Calculated properties

crystal; theory; remark; gate electrode EWF [eV]
CaIr/a-Al2O3 gate stack; DFT (r2SCAN); "a learned potential made the glass; this method failed a lab check: effective work function on HfO₂"; 3.34
crystalline Mo3YC4/a-ZrO2 gate stack, with 4.5 O/nm² at the interface; DFT (r2SCAN); "a learned potential made the glass; this method failed its lab check"; 3.932
crystalline Ti3Hf on amorphous Al2O3; DFT (r2SCAN); "a learned potential made the glass; this method failed its lab check"; 3.520